Calculations on a sheet of graphite (C) (P63/mmc) (3 layers) with rVV10 yield a cleavage energy of 0.47 J/m².
Calculations on a two-dimensional crystal of MoWSe2Te2 (No. 6) (N = 2 layers) with PBE+D3(BJ) yield a cleavage energy of 0.56 J/m².